TASK run on alpha-BeO finished: theoretical band gap = 9.9 eV; vs expt.: band gap = 10.59 eV (wurtzite)
GFN1-xTB (tight binding) run on zirconium molybdenum sulfide (ZrMoS4) (P-6m2, hexagonal), biaxially strained by +3% in the (0001) plane (remark: doubtful: it relaxed to a cell whose proportions differ from the given one's by over 8%) finished: ΔE vs. the undeformed cell = 18.18 meV atom⁻¹, half-trace of the in-plane stress tensor (compression negative) = 4.712 GPa
r2SCAN+rVV10 with independent particles and HSE06's gap run on Cd2WS4Cl2 (C222, orthorhombic) finished: high-frequency dielectric constant ε∞ in the independent-particle approximation = 5.24, difference in optical absorption threshold between polarizations = 0.60 eV, theoretical maximum solar cell efficiency for a film 500 nm thick = 9.9 %, abs. coeff. (589 nm) = 0.00 per μm
r2SCAN+rVV10 run on iron gallium sulfide (FeGa2S4) (P-3m1, trigonal) finished: theoretical band gap = 0.6 eV
r²SCAN run on TaNbAg2 (P4/mmm) finished: softest optical mode frequency at q = 0 (negative if unstable) = 91.48 cm⁻¹
r2SCAN+U run on potassium manganese vanadium oxide (KMnVO4) (R-3, rhombohedral) finished: magnetic moment per atom = 0.0 μB per atom
PBEsol run on AlB2-type TaB2 (P6/mmm), at 3 GPa (remark: without LO-TO splitting) finished: maximum zone-center phonon frequency (no LO-TO splitting) = 830 cm⁻¹
r2SCAN+rVV10 run on Ra3IBr5 (Amm2, orthorhombic) finished: atomic volume = 37 Å^3/atom
PBEsol run on AlBNP (P3m1, trigonal) finished: atomic volume = 11 Å^3/atom
PBEsol+D3 run on AlN (Fm-3m), (001) surface, 6.1 Å film finished: surface ionization energy = 5.0 eV; vs expt.: AlN (P63mc): surface ionisation energy = 9.5 eV (air-exposed epitaxial film, unchanged after sputter and anneal, synchrotron ARUPS)
r2SCAN+rVV10 run on ScSn3F9 (R-3) finished: atomic volume = 17 Å^3/atom
r2SCAN+rVV10 run on AuBi (R-3m) finished: ρ_calc = 13.19 g cm⁻³, atomisation energy per atom = 3.15 eV atom⁻¹, density of states at the Fermi level = 0.454 per eV per atom